Q: What does r²SCAN give for tetragonal Nb2 Pt1 Ru1 Sn2 (I-42d)?
A: The bulk elastic modulus is 173 GPa.

Task: estimate the r2SCAN+SOC result for p-type transport in orthorhombic As1 S3 Sc1 (Pnma) (remark: The undoped crystal's own electrons and holes change the coefficient by 10 μV/K or more up to 10¹⁸ per cm³ at 900 K, and the second set's often at heavier doping and lower temperature too. Those values hang on the gap, and on giving electrons and holes the same relaxation time. r2SCAN usually makes a gap too narrow. HSE06 gives these bands a gap of 1.58 eV).
Answer: Seebeck coefficient S at T = 900 K and doping concentration 1e+18 cm⁻³ 228 μV/K, Seebeck coefficient S at T = 900 K and doping concentration 1e+19 cm⁻³ 501 μV/K, Seebeck coefficient S at T = 900 K and doping concentration 1e+20 cm⁻³ 313 μV/K and Seebeck coefficient S at T = 900 K and doping concentration 1e+21 cm⁻³ 130 μV/K

Task: estimate the r²SCAN result for Cd2V2O7 (C2/m).
Answer: stiffness matrix element C46 3.6 GPa

Task: estimate the HSE06 result for the (010) surface of Y3Sc7 (C2/m) (4.7 Å film) (remark: doubtful: it includes the strain energy of another functional's geometry).
Answer: surface energy γ 0.97 J m-2

Task: estimate the r²SCAN result for orthorhombic La1 Sc1 Si4 (Pbam).
Answer: width of the energy range where the principal components of Re ε differ in sign 0.00 eV and average interband ε₂ between 800 and 2500 nm 52

Task: estimate the r2SCAN+rVV10 result for BAs(111)B (F-43m) on InGaO3(10-10) (P63/mmc), fit 2.
Answer: interfacial work of separation 1.87 J m-2, shortest interatomic distance across the interface 1.37 Å and dipole-induced potential shift at the interface 1.40 eV

Q: What does HSE06 give for monoclinic Ho1 Na1 Ni1 O6 W1 (P21) (remark: 4f levels left out)?
A: The calculated energy gap is 4.35 eV.

Q: What does r²SCAN give for CdPdNpO6 (P-31c)?
A: The energy above the convex hull is 51 meV/atom, the E_coh per atom is 4.72 eV per atom, the mass per unit volume is 7.74 g/cm3 and the E_form (SOC) is -1.806 eV per atom.